Computed values

SG4 predicts that K2NiF4-type Rb2ZnF4 in I4/mmm has a hole effective mass (harmonic mean over directions) of 1.297 m_0.